[r²SCAN] Ta3Mo8 (space group C2/m): states at Fermi level with spin-orbit coupling = 0.46 per eV per atom
[r²SCAN+rVV10] Hg₃SeS₂ (space group Cmc2₁, No. 36): states at Fermi level with spin-orbit coupling = 0.004 per eV per atom
[r²SCAN] HgRu₂Lu₃ (space group P4/mmm, No. 123): states at Fermi level with spin-orbit coupling = 0.54 per eV per atom
[r²SCAN] Au₂Cu₂Ti (space group C2/m, No. 12): states at Fermi level with spin-orbit coupling = 0.47 per eV per atom
[r²SCAN] ZnIrRhTa (space group I-4m2, No. 119): states at Fermi level with spin-orbit coupling = 0.27 per eV per atom, cohesive energy with spin-orbit coupling = 5.82 eV/atom
[r²SCAN] CuHfSc (space group C2/m, No. 12): states at Fermi level with spin-orbit coupling = 0.75 per eV per atom, cohesive energy with spin-orbit coupling = 4.75 eV/atom
[r²SCAN] Pt₅Y₃ (space group Cmcm, No. 63): states at Fermi level with spin-orbit coupling = 0.38 per eV per atom, cohesive energy with spin-orbit coupling = 5.94 eV/atom
[r²SCAN] SnCuTi₄N₂ (space group P-6m2, No. 187): states at Fermi level with spin-orbit coupling = 0.35 per eV per atom
[r²SCAN] MnAgTeO₆ (space group P-31c, No. 163): states at Fermi level with spin-orbit coupling = 0.29 per eV per atom
[r²SCAN] Ni2MnTe3 (space group C2/m): states at Fermi level with spin-orbit coupling = 0.66 per eV per atom
[r²SCAN] Au₁₀Pd₂Sr (space group Fmmm, No. 69): states at Fermi level with spin-orbit coupling = 0.30 per eV per atom
[r²SCAN] C15 Ir₂Sc (space group Fd-3m, No. 227): states at Fermi level with spin-orbit coupling = 0.70 per eV per atom, cohesive energy with spin-orbit coupling = 6.42 eV/atom
[r²SCAN] Zn₃TaHf₄ (space group P4/mmm, No. 123): states at Fermi level with spin-orbit coupling = 0.63 per eV per atom, cohesive energy with spin-orbit coupling = 4.66 eV/atom
[r²SCAN] MoWNb₂ (space group F-43m, No. 216): states at Fermi level with spin-orbit coupling = 0.58 per eV per atom
[r²SCAN] NbRhAuZn (space group P4mm): states at Fermi level with spin-orbit coupling = 0.41 per eV per atom
[r²SCAN] Tl₃Ba (space group Cmcm, No. 63): states at Fermi level with spin-orbit coupling = 0.48 per eV per atom
[r²SCAN] AuNb₂Ta₃ (space group P4/mmm, No. 123): states at Fermi level with spin-orbit coupling = 0.82 per eV per atom
[r²SCAN] SnZn₂Au₂ (space group I4/mmm, No. 139): states at Fermi level with spin-orbit coupling = 0.29 per eV per atom
[r²SCAN] InAu₂Lu₂ (space group P4/mbm, No. 127): states at Fermi level with spin-orbit coupling = 0.48 per eV per atom
[r²SCAN] V₂Hf₄C₃S₃ (space group C2/c, No. 15): states at Fermi level with spin-orbit coupling = 0.27 per eV per atom, cohesive energy with spin-orbit coupling = 6.65 eV/atom